[r²SCAN] Ca2PtGe2Si in Fmmm: E_hull = 8 meV atom⁻¹, cohesive energy per atom = 4.53 eV/atom, DOS(EF) = 0.34 per eV per atom, bare electronic specific heat coefficient γ = 4.74 mJ/(mol K²), mass density = 5.74 g/cm^3, heat of formation with spin-orbit effects included = -0.812 eV/atom
[r²SCAN] platinum gold phosphide (Pt4AuP) in C2/c, no. 15: E_hull = 81 meV atom⁻¹, cohesive energy per atom = 5.10 eV/atom, DOS(EF) = 0.42 per eV per atom, bare electronic specific heat coefficient γ = 5.94 mJ/(mol K²), mass density = 17.25 g/cm^3, heat of formation with spin-orbit effects included = -0.147 eV/atom